[r2SCAN + spin-orbit coupling] YSeS in Immm, electrons (remark: The undoped crystal's own electrons and holes change the coefficient by 10 μV/K or more up to 10¹⁸ per cm³ at 600 K and up to 10¹⁹ at 900 K, and the second set's often at heavier doping and lower temperature too. Those values hang on the gap, and on giving electrons and holes the same relaxation time. r2SCAN usually makes a gap too narrow. HSE06 gives these bands a gap of 1.24 eV): Seebeck coefficient S at T = 300 K and doping concentration 1e+18 cm⁻³ = -600 μV K⁻¹, Seebeck coefficient S at T = 300 K and doping concentration 1e+19 cm⁻³ = -402 μV K⁻¹, Seebeck coefficient S at T = 300 K and doping concentration 1e+20 cm⁻³ = -209 μV K⁻¹, Seebeck coefficient S at T = 300 K and doping concentration 1e+21 cm⁻³ = -50 μV K⁻¹
[r2SCAN] MgCu2O4 in Pbcm: volume = 9.7 Å^3/atom
[r2SCAN] Ba3CaTe4 in P4/mmm: low-frequency dielectric constant = 16.9
[r2SCAN] Sn4ZnAg3La2 in P-4m2: imaginary part of the dielectric constant due to interband transitions at 3 eV = 15, imaginary part of the dielectric constant due to interband transitions at 5 eV = 5.9
[optPBE-vdW] HgZnSSe in P3m1, +1% biaxial strain in the (0001) plane: elastic strain energy = 1.151 meV/atom, mean in-plane stress (negative in compression) = 0.777 GPa
[PBEsol] Ti3C2N in Immm: formation energy from the elements = -1.30 eV per atom
[r2SCAN+rVV10] Ba2SbS3 in Immm: modulus of rigidity (G) = 24.7 GPa, Young modulus = 62.8 GPa, Poisson's ratio = 0.27, mass per unit volume = 4.67 g/cm³, bulk modulus −V(∂P/∂V) = 43.5 GPa, universal elastic anisotropy index = 1.5
[r2SCAN] Hg2CaK3F9 in P-3m1: energy offset between the first and second valence bands = 0.00 eV
[EAM (force field)] Cu3Ag5 in P4/mmm, +1.5% uniaxial strain along [110], other dimensions held: lowest q = 0 optical phonon frequency ν_opt (minus sign if imaginary) = 48.81 cm-1
[HSE06] InMnLiF6 in P4_2nm: computed energy gap = 4.01 eV
[PET-OMat-S (machine-learned potential)] AuBaP in I-4m2: lowest q = 0 optical phonon frequency ν_opt (minus sign if imaginary) = 35.15 cm-1
[r2SCAN+U] TiCrGeO6 in P4_2nm: max. atomic-sphere spin moment m_s = 1.75 μ_B, energy difference E_non-AM − E_AM between the most stable non-altermagnetic and altermagnetic orders = -8.3 meV per magnetic atom